Calculations on GeAs$_2$S$_2$Te$_2$ (No. 44) with DFT-PBE yield a cell volume (14 atoms) of 384.2 Å³ and a volume per atom of 27.44 Å³.

With PET-OMat-S (machine-learned potential), we obtain for Pt$_2$Rh (No. 139) a cell volume (6 atoms) of 90.52 Å³.